Simulation summary

When GaCuCl$_{4}$ in P222, #16 is calculated with r2SCAN, the volume of the unit cell is 1273 Å³ and the number of formula units Z is 5.
When La2In2Sn in Cmcm is calculated with r2SCAN, the volume of the unit cell (Z = 4) is 619.0 Å³.